## olivine CoLiAsO4
r2SCAN results
magnetic moment: 0.00 μB/formula unit

## Ni3SiSe (space group P21/m, #11)
r2SCAN+rVV10 results
remark: the magnetic order is undecided
total magnetic moment per formula unit: 0.46 μB

## PbLi2F6 (space group P42/mnm, #136)
r2SCAN+rVV10 results
magnetic moment: 0.00 μB/formula unit

## A-Gd2O3
PBE0 results
remark: other calculations of this phase find no net moment
total moment μ_tot: 14.0 μB per formula unit

## CuZrF6 (space group P21/c)
PBEsol results
net magnetic moment: 0.41 μB per formula unit

## KSrLaWO6 (space group P42/nnm)
HSE06 results
total magnetic moment: 0.00 μB/formula unit

## Ni(HNO3)(NO3)2 (space group Cc)
r2SCAN+U+rVV10 results
remark: the magnetic order is undecided
magnetic moment: 2.00 μB/formula unit

## FeTiPb2O6 (space group P4/mmm, #123)
PBE results
remark: another spin order may be lower
net magnetic moment: 3.36 μB/formula unit

## Sb2Te3 (space group R3m, #160)
rev-vdW-DF2 results
total magnetic moment: 0.00 μB/formula unit

## Mn3FePd4 (space group P4/mmm)
r2SCAN results
remark: not the ground state
magnetic moment: 17.16 μB per formula unit

## Cu3Co (space group I4/mmm, #139)
r2SCAN results
remark: another spin order may be lower
total magnetic moment per formula unit: 1.82 μB

## Co6Pd (space group P-3m1)
WC results
remark: another spin order may be lower
total magnetic moment per formula unit: 10.04 μB

## OsCs2BrClF4 (space group Fmm2, #42)
r2SCAN+rVV10 results
magnetic moment: 0.00 μB/formula unit

## NbGdCaBaO6 (space group P222, #16)
r2SCAN results
remark: the magnetic order is undecided
total magnetic moment per formula unit: 7.0 μB

## Ni3W (space group Pmmn, #59)
r2SCAN results
net moment per formula unit: 0.00 μB

## Cr3TiS6 (space group Cmc21)
r2SCAN results
total spin moment per formula unit: 0.00 μB